Within r2SCAN meta-GGA, WDyC2 (Pnma, no. 62) is found to have an absorptive part ε2 of the interband dielectric function averaged from 800 to 2500 nm of 26.
Within HSE06+D3, ZrAs2O6F2 (P-3m1) (at 6 GPa) (remark: doubtful: two programs disagree under rVV10) is found to have a relative change in volume ΔV/V0 of -20.36 %.
Within r²SCAN+rVV10, SiC glass (atomic ratio Si:C = 11:89, ρ = 3.020 g/cm³) (remark: a learned potential made the glass) is found to have a harmonic specific heat at 500 K of 1.15 J/g·K and a harmonic specific heat at 600 K of 1.30 J/g·K.
Within r2SCAN meta-GGA, a (01-13) slab of Y4O5Te (P-3m1, no. 164) is found to have a specific surface energy of 0.8 J m-2.
Al4NiGdGe2 (R-3m, no. 166) was studied in r2SCAN meta-GGA, where its gadolinium 5d density of states at the Fermi energy per eV per gadolinium atom equals 0.16, its gadolinium 4f density of states at the Fermi energy per eV per gadolinium atom equals 0.025, its nickel 3d density of states at the Fermi energy per eV per nickel atom equals 0.14, its aluminum 3p density of states at the Fermi energy per eV per aluminum atom equals 0.13, its germanium 4s density of states at the Fermi energy per eV per germanium atom equals 0.005 and its germanium 4p density of states at the Fermi energy per eV per germanium atom equals 0.16.
GaYbCsTe3 (Cmcm, no. 63) was studied in r²SCAN+rVV10, where its ħω_p equals 1.39 eV, its Fermi-surface rms average of vF equals 1.80 ×10⁵ m/s, its electrical resistivity times electron MFP equals 85.7 ×10⁻¹⁶ Ω m², its lowest plasma frequency ωp equals 0.33 eV, its ωp,max equals 2.20 eV and its product of bulk resistivity and mean free path (ρ0λ) along the optimal axis equals 36.6 ×10⁻¹⁶ Ω m².
Within r2SCAN meta-GGA, KGaPO4F (Pna21, no. 33) is found to have a valence-band separation Ev1 − Ev2 of 0.00 eV.
IrCo2W (Ama2, no. 40) was studied in r2SCAN meta-GGA, where its product of resistivity and electron mean free path along the least favourable axis equals 29.9 ×10⁻¹⁶ Ω m².
Within r2SCAN meta-GGA, Ru2SrSb2 (I4/mmm, no. 139) is found to have a total DOS at the Fermi energy calculated with SOC of 0.31 per eV per atom.
Within DD-RSH-CAM, ε-In2S3 is found to have a computed minimum direct energy gap of 1.686 eV. Experimentally, In2S3 (β, I41/amd) has a smallest direct gap of 2.03 eV (300 K, optical).
Within r2SCAN meta-GGA, a (01-12) slab of BiAgS2 (R-3m, no. 166) (half a plane of S termination above AgBi) is found to have an outward relaxation of surface S atoms relative to the slab center of -0.32 Å.
A substitutional tantalum impurity at the bismuth site in BiY2O2 (I4/mmm, no. 139) (1/5 substitution) was studied in HSE06 hybrid DFT, where its density of states N(E) averaged over approximately EF ± 0.4 eV equals 0.325 states/eV per atom.
Within r²SCAN+rVV10 shifted to the HSE06 gap, Pb2TeBr2 (P-3m1) is found to have a long-wavelength index of refraction of 2.89, an electronic contribution to the dielectric constant of 8.35, an index of refraction n for 589 nm light of 3.34, a long-wavelength Δn of 0.135, an optical anisotropy Δn (589 nm) of 0.229 and a direct absorption edge (α = 1 μm⁻¹) of 2.59 eV.
Within r²SCAN+U, K4SmNp3O12 (P-1) is found to have a nearest-neighbour Np–O distance of 1.97 Å, a nearest-neighbour Sm–O distance of 2.30 Å and a nearest-neighbour K–O distance of 2.96 Å.
C16H13BF2O3 (P-1, no. 2) was studied in r²SCAN+rVV10, where its electron effective mass along a equals 2.1 m_0 and its electron effective mass along a direction 14° from [1−1−1] equals 30 m_0.
Within r²SCAN+rVV10, cubic ErSb(100) deposited on cubic RuSi(100) is found to have a minimum distance across the interface d_min of 2.61 Å and a dipole potential step across the interface of -0.538 eV.